Calculated properties

With DFT-PBEsol, we obtain for ordered In0.5Ga0.5N (P3m1) (-2% equibiaxial strain in (0001)) a lattice constant a of 3.284 Å, a lattice constant c of 5.559 Å, a density of 6.799 g/cm³, a mean distance to the nearest neighbour of 1.979 Å, a shortest distance from In to its first shell of neighbours of 2.085 Å and a longest distance from In to its first shell of neighbours of 2.156 Å.
Calculations on Ag4 Ge2 Zr3 (P-62m) (-1% equibiaxial strain in (0001)) with DFT-PBE yield a lattice constant a of 6.873 Å, a lattice constant c of 4.132 Å, a density of 8.353 g/cm³, a mean distance to the nearest neighbour of 2.711 Å, a shortest distance from Ge to its first shell of neighbours of 2.600 Å and a longest distance from Ge to its first shell of neighbours of 2.915 Å.
With rVV10, we obtain for Nb1 S4 V1 (P-6m2) a lattice constant a of 3.298 Å and a lattice constant c of 12.13 Å.
With DFT-PBEsol, we obtain for CuAu-type In0.5Ga0.5P (-1% equibiaxial strain in (001)) a lattice constant a of 3.951 Å, a lattice constant c of 5.747 Å, a density of 4.562 g/cm³, a mean distance to the nearest neighbour of 2.409 Å, a shortest distance from In to its first shell of neighbours of 2.517 Å and a longest distance from In to its first shell of neighbours of 2.517 Å.
In the lab, unstrained Ti (P63/mmc) shows a density of 4.5 g/cm³ (wire). In the lab, unstrained Ti (α, hcp, P63/mmc) shows a = 2.95, c = 4.683 Å. Calculations on hcp titanium (-3.6% equibiaxial strain in (0001)) with DFT-PBEsol yield a lattice constant a of 2.798 Å, a lattice constant c of 4.736 Å, a density of 4.953 g/cm³, a mean distance to the nearest neighbour of 2.798 Å, a shortest distance from Ti to its first shell of neighbours of 2.798 Å and a longest distance from Ti to its first shell of neighbours of 2.866 Å.
Calculations on Pd3Cu (I4/mmm) with DFT-PBEsol yield a lattice constant a of 3.790 Å and a lattice constant c of 7.708 Å.
With DFT-PBE, we obtain for C6 Si2 Ta7 W1 (Cm) a lattice constant a of 9.780 Å, a lattice constant b of 4.446 Å, a lattice constant c of 10.36 Å, a density of 12.84 g/cm³, a mean distance to the nearest neighbour of 2.152 Å and a β of the conventional cell of 114.9 °.
When Ag (Fm-3m) is measured, a = 4.07 Å and the density is 10.5 g/cm³ (pure). Calculations on Ag (Fm-3m) with DFT-PBEsol yield a lattice constant a of 4.051 Å, a density of 10.78 g/cm³, a mean distance to the nearest neighbour of 2.865 Å and a mean distance from Ag to its 12 nearest neighbours of 2.865 Å.
When unstrained SnO (B10 type, P4/nmm) is measured, a = 3.81, c = 4.82 Å. When unstrained SnO (tetragonal, P4/nmm) is measured, the density is 6.446 g/cm³ (273 K). With PBE+D3(BJ), we obtain for romarchite (tin monoxide) (+2.4% equibiaxial strain in (001)) a lattice constant a of 3.930 Å, a lattice constant c of 4.664 Å, a density of 6.212 g/cm³, a mean distance to the nearest neighbour of 2.266 Å, a shortest distance from Sn to its first shell of neighbours of 2.266 Å and a longest distance from Sn to its first shell of neighbours of 2.266 Å.
Experimentally, unstrained GeTe (R3m) has a density of 6.2 g/cm³ (approximate). Experimentally, unstrained GeTe (rhombohedral, R3m) has a = 4.164, c = 10.69 Å (298 K, hexagonal axes). With DFT-PBEsol, we obtain for rhombohedral germanium telluride (+2% equibiaxial strain in (11-20)) a lattice constant a of 4.214 Å, a lattice constant c of 10.68 Å, a density of 6.161 g/cm³, a mean distance to the nearest neighbour of 2.829 Å, a shortest distance from Ge to its first shell of neighbours of 2.829 Å and a longest distance from Ge to its first shell of neighbours of 3.227 Å.
With DFT-r2SCAN, we obtain for calcium chloride (Fm-3m) a lattice constant a of 6.702 Å.
Experiment gives HgF2 (fluorite type, Fm-3m) at ambient pressure a = 5.54 Å. With DFT-r2SCAN, we obtain for mercuric fluoride (Fm-3m) (at 3 GPa) a lattice constant a of 5.514 Å, a density of 9.454 g/cm³, a mean distance to the nearest neighbour of 2.387 Å, a shortest distance from Hg to its first shell of neighbours of 2.387 Å, a longest distance from Hg to its first shell of neighbours of 2.387 Å and a change in volume of -2.627 %.
Experiment gives ZnS (cubic, F-43m) at ambient pressure a density of 4.087 g/cm³ (298 K). Experiment gives ZnS (sphalerite, F-43m) at ambient pressure a = 5.406 Å (synthetic). Calculations on zinc-blende ZnS (F-43m) (at 5 GPa) with DFT-PBEsol yield a lattice constant a of 5.260 Å, a density of 4.447 g/cm³, a mean distance to the nearest neighbour of 2.278 Å, a shortest distance from Zn to its first shell of neighbours of 2.278 Å, a longest distance from Zn to its first shell of neighbours of 2.278 Å and a change in volume of -5.414 %.
With DFT-PBE, we obtain for carbon replacing nitrogen (CN) (site 3 of 5) in Al2 B2 Ga1 N5 (R3m) (doped with 20% carbon) a lattice constant a of 2.937 Å, a lattice constant c of 37.04 Å, a mean distance from the doped site to its nearest neighbour of 1.577 Å and a change in volume per atom of 2.467 %.
Calculations on phosphorus replacing nitrogen (PN) (site 2 of 4) in Mo7 N8 Ti1 (P3m1) (1 out of 16) with DFT-r2SCAN yield a lattice constant a of 5.822 Å, a lattice constant c of 5.630 Å, a mean distance from the doped site to its 6 nearest neighbours of 2.357 Å and a change in volume per atom of 3.476 %.
Calculations on Mo4Se3Te5 (P3m1) with rev-vdW-DF2 yield a lattice constant a of 3.447 Å and a lattice constant c of 27.36 Å.